Simulation summary

Sc2SiGe (space group Amm2) by DFT-r2SCAN -> lowest optical phonon at the zone centre (negative if imaginary) 152.9 cm⁻¹
BaMgAu2 (space group R-3m) by DFT-r2SCAN -> mean Bader basin volume (Ba) 29.0 Å³, mean Bader basin volume (Mg) 8.3 Å³, mean Bader basin volume (Au) 35.3 Å³
BaSrMgTaO6 (space group No. 216) by DFT-r2SCAN -> interband ε2 (3 eV) 0.16, interband ε2 (5 eV) 0.20
Pb (space group Im-3m) by DFT-r2SCAN -> lattice constant a 3.958 Å, density 11.10 g/cm³, mean distance to the nearest neighbour 3.428 Å, shortest distance from Pb to its first shell of neighbours 3.428 Å, longest distance from Pb to its first shell of neighbours 3.428 Å [experiment: Pb (Fm-3m): density = 11.34 g/cm³ (cast)]
Nb3Pd (space group No. 223), in the V3Pd lattice by optPBE-vdW -> lowest optical phonon at the zone centre (negative if imaginary) 101.0 cm⁻¹
YRu2GeC (space group Cmcm) by DFT-r2SCAN -> volume 16 Å³ per atom
tetragonal InGaSb2(001) [zincblende (100)] deposited on tetragonal CdSnAs2(100), fit 3 by r²SCAN+rVV10 with dielectric-dependent hybrid r²SCAN band edges (remark: not checked against measurements) -> valence offset (film less substrate) 0.56 eV, conduction offset (film less substrate) 0.42 eV
Be/c-BN(110) by DFT-r2SCAN -> interface energy 3.00 J/m²